DFT results

When antiperovskite Co3InN is calculated with r2SCAN, the site-projected magnetic moment of Co is 1.09 μB, the site-projected magnetic moment of In is -0.04 μB and the site-projected magnetic moment of N is 0.15 μB. When Y5HfZn6 (Immm) is calculated with r2SCAN, the site-projected magnetic moment of Hf is 0.11 μB. We ran r2SCAN on Eu2IrH5 (I4mm) and found that its site-projected magnetic moment of Eu is 6.75 μB and its site-projected magnetic moment of Ir is -0.04 μB. When K2Ca2NpO6 (C2/m) is calculated with r²SCAN+U, the site-projected magnetic moment of Np is 1.06 μB. We ran r²SCAN+rVV10 on Na4Np3PuTe8 (R-3m) and found that its site-projected magnetic moment of Np is 3.84 μB and its site-projected magnetic moment of Pu is 5.01 μB. We ran r2SCAN on Rb2CuF4 (Cmce) and found that its site-projected magnetic moment of Cu is 0.76 μB. We ran r2SCAN on Mn3NiPt4 (Cmmm) and found that its site-projected magnetic moment of Ni is 0.89 μB. We ran r2SCAN on Mn3Co (I4/mmm) and found that its site-projected magnetic moment of Co is 1.60 μB. We ran r2SCAN on VFe9Al2 (P4/mmm) and found that its site-projected magnetic moment of V is -1.85 μB and its site-projected magnetic moment of Al is -0.16 μB.